compound	symmetry	method	remark	result
ErRbO2	R-3m	DFT (r2SCAN)	-	volume of the unit cell (hexagonal axes, Z = 3) 201.5 Å³; volume per atom 16.79 Å³
Al3In3Cu2Co2	Pm	revPBE	-	volume of the unit cell 170.5 Å³; number of formula units Z 1
Mn3P	Cmcm	MACE-MPA-0 (machine-learned potential)	-	unit cell volume (Z = 4) 184.4 Å³
β-CuCNS	R3m	hybrid DFT (HSE06)	-	volume of the unit cell (hexagonal axes) 215.3 Å³; number of formula units Z 3; volume per atom 17.94 Å³
ordered Be2Ge0.5Sn0.5	R-3m	DFT (r2SCAN)	-	unit-cell volume (hexagonal axes, 18 atoms) 261.4 Å³; volume per atom 14.52 Å³
Mg2STe	I-42d	DFT (PBEsol)	-	volume of the conventional unit cell (16 atoms) 438.3 Å³
Ba2CN2Br2	C2/m	SevenNet-0+D3(BJ) (machine-learned potential)	-	volume of the unit cell (Z = 2) 374.9 Å³
Ga2Al3NP4	Imm2	PET-MAD-S 1.6 (machine-learned potential)	-	unit-cell volume (20 atoms) 362.8 Å³
AlB2-type TaB2	P6/mmm	DFT (PBEsol)	-	unit-cell volume 27.09 Å³; number of atoms in the cell 3; volume per atom 9.030 Å³
IrGeAs	Pmn21	r²SCAN+rVV10	-	unit cell volume 101.4 Å³; number of formula units Z 2; volume per atom 16.90 Å³
GaLaBa2S5	Cmc21	r²SCAN+rVV10	-	cell volume V (Z = 4) 980.6 Å³
SnPbK2Br6	P4/mmm	PET-OMat-S (machine-learned potential)	-	cell volume V (Z = 1) 414.0 Å³
Ni4ZrSrP4	C2/m	SevenNet-l3i5 (machine-learned potential)	-	unit cell volume 286.2 Å³; number of formula units Z 2
ZnN6	C2	DFT (PBEsol)	-	volume of the conventional unit cell (Z = 4) 395.8 Å³
TcW8Al7O32	Cm	r²SCAN+U	-	conventional cell volume (96 atoms) 968.6 Å³; volume per atom 10.09 Å³
lithium orthotitanate	Cmcm	rigid-ion Morse (force field)	-	cell volume V (36 atoms) 364.7 Å³
titanium dioxide	Fd-3m	PET-MAD-S 1.6 (machine-learned potential)	-	unit cell volume 579.7 Å³; number of formula units Z 8; volume per atom 24.16 Å³
ilmenite-type CuVO3	R-3	PBE0	-	volume of the conventional unit cell (hexagonal axes, Z = 6) 306.3 Å³; volume per atom 10.21 Å³
ordered Ba0.8Sr0.2O	I4/m	DFT (r2SCAN)	-	unit cell volume (20 atoms) 409.2 Å³
barium zirconate	R-3c	rigid-ion Morse (force field)	doubtful	unit cell volume (hexagonal axes, Z = 6) 443.3 Å³
PdRuSi2	Pmc21	optB86b-vdW	-	unit cell volume (Z = 2) 112.9 Å³
Zn3CdS2Se2	P3m1	DFT (PBEsol)	-	cell volume V 176.8 Å³; number of atoms in the cell 8; volume per atom 22.10 Å³
Ga4Mn2Sc	I4/mmm	DFT (PBEsol)	-	unit-cell volume (14 atoms) 201.6 Å³; volume per atom 14.40 Å³
ZnMg2O3	Immm	SevenNet-l3i5 (machine-learned potential)	-	unit cell volume (Z = 2) 118.1 Å³
Al2RhIr2MnZr2	P-4m2	DFT (PBEsol)	-	unit cell volume (8 atoms) 120.1 Å³
Cu4Mg4ScCa	P-1	hybrid DFT (HSE06)	-	volume of the conventional unit cell (Z = 1) 203.8 Å³
Al2GaInO6	Cm	DFT (LDA)	-	unit cell volume (20 atoms) 210.5 Å³
La3Si3Sb	Cmcm	DFT (r2SCAN)	-	unit-cell volume 763.3 Å³; number of atoms in the cell 28
Sc4ZrS	C2/c	DFT (PBEsol)	-	unit cell volume 528.4 Å³; number of atoms in the cell 24
GaSiS	R-3m	r²SCAN+rVV10	-	unit cell volume (hexagonal axes) 383.6 Å³; number of atoms in the cell 18
Ti4Mn2Si2Ge3	Ibam	DFT (PBE)	-	unit cell volume 683.8 Å³; number of formula units Z 4; volume per atom 15.54 Å³
cadmium telluride	I4/mmm	DFT (PBE)	-	cell volume V (8 atoms) 357.4 Å³; volume per atom 44.67 Å³